With DFT-r2SCAN, we obtain for Au2Hf2O5 (Pmn21) a unit cell volume of 1012 Å³ and a number of atoms in the cell of 72. Calculations on CsHgScI6 (#10) with rev-vdW-DF2 yield a cell volume of 394.5 Å³ and a number of formula units Z of 1. With HISS, we obtain for Ir2NiAgAl4 (#65) a conventional cell volume (Z = 2) of 215.8 Å³. With PET-OMAD-S (machine-learned potential), we obtain for PbGeSi4C4Sn2 (#8) a cell volume of 406.4 Å³ and a number of formula units Z of 2. With PET-OMAD-S (machine-learned potential), we obtain for anatase (titania) a cell volume (Z = 4) of 135.5 Å³. Calculations on MnFe3Sb8O16 (C222) with PBE+U yield a unit cell volume of 943.0 Å³ and a number of atoms in the cell of 56. Calculations on In4S4TeSe (#1) with DFT-PBE yield a unit cell volume of 251.3 Å³ and a number of formula units Z of 1. Calculations on BaHfSiO5 (#15) with DFT-r2SCAN yield a cell volume of 455.0 Å³ and a number of formula units Z of 4.